Computed values

Crystal  Space group  Theory  Incompressibility K [GPa]
Cs3Ba4(CO3)3F5  P6_3mc  r²SCAN  42.2
Nb6PtSb  Pm-3  r²SCAN  183
Sr4Ca3Pd2  C2/m  r²SCAN  19.9
Ba4SnSbO  Cmcm  r²SCAN+rVV10  33.7